DFT results

According to r2SCAN+rVV10, Rb₂GeCl₆ (Fm-3m) has a density of 3.20 g/cm3, a formation energy with respect to competing phases of -52 meV/atom and an E_coh per atom of 3.22 eV/atom.

According to PBEsol with the coupling to phonons, strontium gallium silicide (SrGa₂Si) (Cmcm) has an electronic heat capacity coefficient γel of 3.33 mJ/(mol K²).

At the DFT-r2SCAN level, rubidium lithium bromide (RbLi₂Br₃) (Cmc2₁) shows a density of 3.00 g/cm3, a formation energy with respect to competing phases of 19 meV/atom and an E_coh per atom of 3.13 eV/atom.

According to r2SCAN+U, V₄Si₂O₁₁ (P1) has an average volume per atom of 10.3 Å3/atom.

At the r2SCAN+D4 level, PSI₃ (P2₁/m) shows a density of 3.45 g/cm3 and a formation energy with respect to competing phases of 62 meV/atom.

At the DFT-r2SCAN level, Mn3Si (Pm-3m) shows a maximum atomic magnetic moment μ_max of 3.36 μB, a spontaneous magnetization of 0.37 T, a magnitude of the spin polarization at the Fermi level of 4 % and an energetic preference for ferromagnetism over the lowest-lying alternative ordering of -119 meV per magnetic atom. Experimentally, Mn3Si (DO3, Fm-3m) has an ordered moment of 1.72 μB (for Mn, B site).

According to DFT-r2SCAN, La3AlI3 (Pm-3m) has a net magnetization of 0.00 μB per atom.

According to DFT-PBEsol, tetragonal barium peroxide (I4/mmm) (shear strain of +3% between the [110] and [001] directions) has a theoretical direct gap Eg,dir of 2.096 eV.

According to Stillinger-Weber (force field), wurtzite cadmium selenide (P6₃mc) (-1% (0001) biaxial strain) has an E_strained − E_unstrained of 2.010 meV/atom and a half-trace of the in-plane stress tensor (compression negative) of -1.174 GPa.

At the r2SCAN, for the best-conducting or the mean polarisation level, Ge2SbTe2 (I4/mmm) (remark: above a zero of ε1 at 0.11 eV that is too damped to count) shows a lowest plasmon energy (best-conducting or mean polarization) of 5.72 eV.

According to DFT-r2SCAN, γ-lithium phosphate has a density of 2.46 g/cm3, a formation energy with respect to competing phases of -148 meV/atom and an E_coh per atom of 5.02 eV/atom. When it is measured, the density is 2.45 g/cm³ (orthorhombic (S1_2)).

At the DFT-HSE06 level, Ca3PbS4 (Pmmm) shows a theoretical minimum direct band gap of 2.85 eV, a density of 3.92 g/cm3 and a formation energy with respect to competing phases of 16 meV/atom.